- Sr2Au4ZnSn3 [P-4m2]: DFT-r2SCAN energy width ΔE of the hyperbolic window 0.00 eV, mean imaginary dielectric constant ε₂ due to interband transitions at wavelengths of 800 to 2500 nm 27